Crystal	Symmetry	Theory	Magnetization M [μB per atom]
Sc6MnPt5	Immm	DFT (r2SCAN)	0.0
Ta2MnFeIr2Zn2	P-4m2, No. 115	DFT (r2SCAN)	0.2